{"formula": "Ta4N5", "sg": "No. 87", "xc": "PBEsol, harmonic, at constant volume", "isochoric heat capacity at T = 298 K from harmonic lattice dynamics (DFT-PBEsol) [J/(mol K)]": 165.6}
{"formula": "Ag5V12O32", "sg": "No. 8", "xc": "r²SCAN+U", "energy above the convex hull [meV atom⁻¹]": 1, "density of states at the Fermi energy [per eV per atom]": 0.06, "unenhanced Sommerfeld coefficient γ [mJ/(mol K²)]": 6.9, "theoretical density [g/cc]": 4.47}
{"formula": "Sr2PdAuAl4", "sg": "No. 38", "xc": "r2SCAN meta-GGA", "energy above the convex hull [meV atom⁻¹]": 8, "cohesive energy Ec [eV per atom]": 3.81, "density of states at the Fermi energy [per eV per atom]": 0.42, "unenhanced Sommerfeld coefficient γ [mJ/(mol K²)]": 7.92, "theoretical density [g/cc]": 5.34, "formation enthalpy with spin-orbit coupling [eV per atom]": -0.633}
{"formula": "YSc3Ga2", "sg": "Pmc21", "xc": "r2SCAN meta-GGA", "energy above the convex hull [meV atom⁻¹]": 30, "cohesive energy Ec [eV per atom]": 4.18, "density of states at the Fermi energy [per eV per atom]": 0.61, "unenhanced Sommerfeld coefficient γ [mJ/(mol K²)]": 8.58, "theoretical density [g/cc]": 4.42}
{"formula": "Cu3TaTe2S2", "sg": "No. 35", "xc": "r2SCAN meta-GGA", "constant-volume heat capacity at 50 K [J/(mol K)]": 68.0, "constant-volume heat capacity at 100 K [J/(mol K)]": 129.6, "constant-volume heat capacity at 200 K [J/(mol K)]": 173.6, "constant-volume heat capacity at 298 K [J/(mol K)]": 186.4, "constant-volume heat capacity at 600 K [J/(mol K)]": 196.0, "constant-volume heat capacity at 1000 K [J/(mol K)]": 198.4}
{"formula": "RhAsS", "sg": "No. 31", "case": "(010) facet, 9.4-Å-thick slab", "xc": "PBEsol+DMFT", "electronic specific heat coefficient [mJ/(mol K²)]": 2.106}
{"formula": "TiMn3", "sg": "C2/m", "xc": "r2SCAN meta-GGA", "cohesive energy Ec [eV per atom]": 3.56, "density of states at the Fermi energy [per eV per atom]": 0.60, "unenhanced Sommerfeld coefficient γ [mJ/(mol K²)]": 5.68, "theoretical density [g/cc]": 6.19}
{"formula": "Ba2Mn2Rh2As3P", "sg": "No. 5", "case": "at 3 GPa", "xc": "PBEsol+DMFT", "electronic specific heat coefficient [mJ/(mol K²)]": 23.80}
{"formula": "3R-calcium digermanide (CaGe2)", "xc": "r2SCAN meta-GGA", "phonon entropy at 50 K [J/(mol K)]": 8.7, "phonon entropy at 100 K [J/(mol K)]": 32.1, "phonon entropy at 200 K [J/(mol K)]": 72.3, "phonon entropy at 298 K [J/(mol K)]": 99.9, "phonon entropy at 600 K [J/(mol K)]": 150.6, "phonon entropy at 1000 K [J/(mol K)]": 188.4}
{"formula": "Hf2GeN", "sg": "No. 194", "xc": "r²SCAN, harmonic, at constant volume", "isochoric heat capacity at 298 K from r2SCAN harmonic lattice dynamics [J/(mol K)]": 87.6}
{"formula": "TiNb2TaC4", "sg": "No. 10", "case": "strained +3.6% in shear between [100] and [010]", "xc": "PBEsol+DMFT", "electronic specific heat coefficient [mJ/(mol K²)]": 7.336}
{"formula": "Mn3PdP2", "sg": "Pmc21", "xc": "r2SCAN meta-GGA", "energy above the convex hull [meV atom⁻¹]": 0.0, "cohesive energy Ec [eV per atom]": 4.01, "density of states at the Fermi energy [per eV per atom]": 0.10, "unenhanced Sommerfeld coefficient γ [mJ/(mol K²)]": 1.44, "theoretical density [g/cc]": 6.51}
{"formula": "Er2RuIn", "sg": "P4/mmm", "xc": "r2SCAN meta-GGA", "energy above the convex hull [meV atom⁻¹]": 0.0, "density of states at the Fermi energy [per eV per atom]": 0.36, "unenhanced Sommerfeld coefficient γ [mJ/(mol K²)]": 3.36, "theoretical density [g/cc]": 10.26}
{"formula": "CaPt4Ga6", "sg": "No. 187", "xc": "r2SCAN meta-GGA", "energy above the convex hull [meV atom⁻¹]": 14, "cohesive energy Ec [eV per atom]": 4.57, "density of states at the Fermi energy [per eV per atom]": 0.35, "unenhanced Sommerfeld coefficient γ [mJ/(mol K²)]": 9.2, "theoretical density [g/cc]": 10.99, "formation enthalpy with spin-orbit coupling [eV per atom]": -0.746}
{"formula": "Mo2CrRhN", "sg": "No. 123", "xc": "PBEsol+DMFT", "electronic specific heat coefficient [mJ/(mol K²)]": 18.965}
{"formula": "Nb3VSe8", "sg": "No. 187", "xc": "PBEsol+DMFT", "electronic specific heat coefficient [mJ/(mol K²)]": 40.36}
{"formula": "BaAg2SiS4", "sg": "I222", "xc": "r2SCAN meta-GGA", "phonon entropy at 50 K [J/(mol K)]": 54.4, "phonon entropy at 100 K [J/(mol K)]": 121.6, "phonon entropy at 200 K [J/(mol K)]": 220.0, "phonon entropy at 298 K [J/(mol K)]": 288.8, "phonon entropy at 600 K [J/(mol K)]": 420.8, "phonon entropy at 1000 K [J/(mol K)]": 520.8}
{"formula": "Zr2PdAs3", "sg": "No. 115", "xc": "PBEsol+DMFT", "electronic specific heat coefficient [mJ/(mol K²)]": 6.768}
{"formula": "Hf3FeCo2", "sg": "No. 164", "case": "strained +6.75% in shear between [11-20] and [1-100]", "xc": "PBEsol+DMFT", "electronic specific heat coefficient [mJ/(mol K²)]": 23.622}
{"formula": "CoNi4", "sg": "No. 166", "xc": "r2SCAN meta-GGA", "energy above the convex hull [meV atom⁻¹]": 14, "cohesive energy Ec [eV per atom]": 4.66, "density of states at the Fermi energy [per eV per atom]": 1.17, "unenhanced Sommerfeld coefficient γ [mJ/(mol K²)]": 13.85, "theoretical density [g/cc]": 9.24}
{"formula": "MAX-phase Ti2GaN", "case": "uniaxially strained by +2.25% along [0001], zero transverse strain", "xc": "PBEsol+DMFT", "electronic specific heat coefficient [mJ/(mol K²)]": 4.904}
{"formula": "Mg2RuAl", "sg": "No. 194", "xc": "PBEsol+DMFT", "electronic specific heat coefficient [mJ/(mol K²)]": 3.964}
{"formula": "Dy2Mn3Si5", "sg": "No. 128", "xc": "r2SCAN meta-GGA", "energy above the convex hull [meV atom⁻¹]": 0.0, "density of states at the Fermi energy [per eV per atom]": 0.40, "unenhanced Sommerfeld coefficient γ [mJ/(mol K²)]": 9.3, "theoretical density [g/cc]": 6.78, "net magnetisation without the 4f contribution [μB per formula unit]": 1.75}
{"formula": "Cs2NiRhS4", "sg": "No. 13", "case": "uniaxial strain ∥ [010]: -1%", "xc": "PBEsol+DMFT", "electronic specific heat coefficient [mJ/(mol K²)]": 32.672}
{"formula": "Ti5TaPt2", "sg": "P-4m2", "xc": "r2SCAN meta-GGA", "energy above the convex hull [meV atom⁻¹]": 0.0, "cohesive energy Ec [eV per atom]": 6.01, "density of states at the Fermi energy [per eV per atom]": 0.72, "unenhanced Sommerfeld coefficient γ [mJ/(mol K²)]": 13.52, "theoretical density [g/cc]": 10.44, "formation enthalpy with spin-orbit coupling [eV per atom]": -0.680}
{"formula": "LaSi", "sg": "Cmcm", "xc": "r²SCAN, harmonic, at constant volume", "isochoric heat capacity at 298 K from r2SCAN harmonic lattice dynamics [J/(mol K)]": 46.8}
{"formula": "LaRh2O5", "sg": "No. 62", "xc": "r2SCAN meta-GGA", "energy above the convex hull [meV atom⁻¹]": 4, "cohesive energy Ec [eV per atom]": 5.47, "density of states at the Fermi energy [per eV per atom]": 0.27, "unenhanced Sommerfeld coefficient γ [mJ/(mol K²)]": 5.12, "theoretical density [g/cc]": 7.50}
{"formula": "W4Rh", "sg": "No. 87", "xc": "PBEsol+DMFT", "electronic specific heat coefficient [mJ/(mol K²)]": 13.020}
{"formula": "ZnInF5", "sg": "No. 15", "xc": "r2SCAN meta-GGA", "constant-volume heat capacity at 50 K [J/(mol K)]": 35.7, "constant-volume heat capacity at 100 K [J/(mol K)]": 82.6, "constant-volume heat capacity at 200 K [J/(mol K)]": 130.2, "constant-volume heat capacity at 298 K [J/(mol K)]": 149.8, "constant-volume heat capacity at 600 K [J/(mol K)]": 167.3, "constant-volume heat capacity at 1000 K [J/(mol K)]": 172.2}
{"formula": "CoPt4Ni", "sg": "No. 123", "xc": "PBEsol+DMFT", "electronic specific heat coefficient [mJ/(mol K²)]": 68.52}
{"formula": "ZrTaVO6", "sg": "No. 102", "xc": "r²SCAN+U", "constant-volume heat capacity at 50 K [J/(mol K)]": 21.6, "constant-volume heat capacity at 100 K [J/(mol K)]": 65.7, "constant-volume heat capacity at 200 K [J/(mol K)]": 135.0, "constant-volume heat capacity at 298 K [J/(mol K)]": 171.0, "constant-volume heat capacity at 600 K [J/(mol K)]": 207.9, "constant-volume heat capacity at 1000 K [J/(mol K)]": 217.8}
{"formula": "PbFCl-type barium hydride bromide (BaHBr)", "xc": "r²SCAN+rVV10", "phonon entropy at 50 K [J/(mol K)]": 17.4, "phonon entropy at 100 K [J/(mol K)]": 43.2, "phonon entropy at 200 K [J/(mol K)]": 75.6, "phonon entropy at 298 K [J/(mol K)]": 97.2, "phonon entropy at 600 K [J/(mol K)]": 141.6, "phonon entropy at 1000 K [J/(mol K)]": 177.6}